Crystal & Symmetry & Method & Result \\
\hline
Nb$_6$RhGa & Pm$\bar{3}$ & r²SCAN & electric field gradient V$_{zz}$ at Nb 8.48 ×10²¹ V/m²; asymmetry parameter of the electric field gradient at Nb 0.84; unsigned quadrupole coupling constant (QCC) of Nb 65.6 MHz; highest pure quadrupole resonance frequency of niobium 10.3 MHz; electric field gradient V$_{zz}$ at Rh 0.00 ×10²¹ V/m²; electric field gradient V$_{zz}$ at Ga 0.00 ×10²¹ V/m² \\
LiMn$_3$S$_6$ & C2/m & r²SCAN & electric field gradient V$_{zz}$ at Li -0.10 ×10²¹ V/m²; unsigned quadrupole coupling constant (QCC) of Li 0.093 MHz; highest pure quadrupole resonance frequency of lithium 0.047 MHz \\
Na2In(CO3)(PO4) & P21/m & r²SCAN & electric field gradient V$_{zz}$ at Na 0.91 ×10²¹ V/m²; asymmetry parameter of the electric field gradient at Na 0.90; unsigned quadrupole coupling constant (QCC) of Na 2.28 MHz; highest pure quadrupole resonance frequency of sodium 1.28 MHz; electric field gradient V$_{zz}$ at In 2.77 ×10²¹ V/m²; asymmetry parameter of the electric field gradient at In 0.62 \\
Mg$_{14}$ZrAl & Amm2 & r²SCAN & electric field gradient V$_{zz}$ at Zr 2.70 ×10²¹ V/m²; asymmetry parameter of the electric field gradient at Zr 0.41; unsigned quadrupole coupling constant (QCC) of Zr 11.5 MHz; highest pure quadrupole resonance frequency of zirconium 3.35 MHz; electric field gradient V$_{zz}$ at Al -2.88 ×10²¹ V/m²; asymmetry parameter of the electric field gradient at Al 0.05 \\
BaLaZn$_4$ & Imm2 & r²SCAN & electric field gradient V$_{zz}$ at Ba -5.25 ×10²¹ V/m²; asymmetry parameter of the electric field gradient at Ba 0.03; unsigned quadrupole coupling constant (QCC) of Ba 30.0 MHz; highest pure quadrupole resonance frequency of barium 15.0 MHz; electric field gradient V$_{zz}$ at La -6.60 ×10²¹ V/m²; asymmetry parameter of the electric field gradient at La 0.79 \\
i-MAX Sc$_2$W$_4$Al$_3$C$_3$ & - & r²SCAN & electric field gradient V$_{zz}$ at Sc 1.51 ×10²¹ V/m²; asymmetry parameter of the electric field gradient at Sc 0.92; unsigned quadrupole coupling constant (QCC) of Sc 8.01 MHz; highest pure quadrupole resonance frequency of scandium 1.56 MHz \\
Sc4GaBiO & Cmcm & r²SCAN & electric field gradient V$_{zz}$ at Ga -2.75 ×10²¹ V/m²; asymmetry parameter of the electric field gradient at Ga 0.25; unsigned quadrupole coupling constant (QCC) of Ga 11.4 MHz; highest pure quadrupole resonance frequency of gallium 5.74 MHz; electric field gradient V$_{zz}$ at Bi 3.82 ×10²¹ V/m²; asymmetry parameter of the electric field gradient at Bi 0.27 \\
NaCuZrTe$_2$S & C2/m & r²SCAN & electric field gradient V$_{zz}$ at Na 0.17 ×10²¹ V/m²; asymmetry parameter of the electric field gradient at Na 0.70; unsigned quadrupole coupling constant (QCC) of Na 0.416 MHz; highest pure quadrupole resonance frequency of sodium 0.224 MHz; electric field gradient V$_{zz}$ at Cu -0.66 ×10²¹ V/m²; asymmetry parameter of the electric field gradient at Cu 0.92 \\
C$_{24}$H$_{24}$N$_2$O$_2$ & P$\bar{1}$ & r2SCAN+rVV10 & electric field gradient V$_{zz}$ at O -18.7 ×10²¹ V/m²; asymmetry parameter of the electric field gradient at O 0.45; unsigned quadrupole coupling constant (QCC) of O 11.6 MHz; highest pure quadrupole resonance frequency of oxygen 3.35 MHz; electric field gradient V$_{zz}$ at N -8.18 ×10²¹ V/m²; asymmetry parameter of the electric field gradient at N 0.03 \\
MnGe$_2$Te$_2$F$_2$ & P$\bar{4}$m2 & r²SCAN & electric field gradient V$_{zz}$ at Mn -2.76 ×10²¹ V/m²; asymmetry parameter of the electric field gradient at Mn 0.00; unsigned quadrupole coupling constant (QCC) of Mn 22.0 MHz; highest pure quadrupole resonance frequency of manganese 6.60 MHz; electric field gradient V$_{zz}$ at Ge 3.15 ×10²¹ V/m²; asymmetry parameter of the electric field gradient at Ge 0.02 \\
SrCaAgSi3 & Fmmm & r²SCAN & electric field gradient V$_{zz}$ at Sr -0.44 ×10²¹ V/m²; asymmetry parameter of the electric field gradient at Sr 0.40; unsigned quadrupole coupling constant (QCC) of Sr 3.28 MHz; highest pure quadrupole resonance frequency of strontium 0.539 MHz; electric field gradient V$_{zz}$ at Ca -0.16 ×10²¹ V/m²; asymmetry parameter of the electric field gradient at Ca 0.71 \\
Ag3ScF7 & Cm & r²SCAN & electric field gradient V$_{zz}$ at Sc 1.25 ×10²¹ V/m²; asymmetry parameter of the electric field gradient at Sc 0.60; unsigned quadrupole coupling constant (QCC) of Sc 6.62 MHz; highest pure quadrupole resonance frequency of scandium 1.37 MHz \\